DFT results

SCAN predicts that defect chalcopyrite CdIn2Te4 has a unit cell volume of 501.9 Å³, a number of formula units Z of 2 and a volume per atom of 35.85 Å³.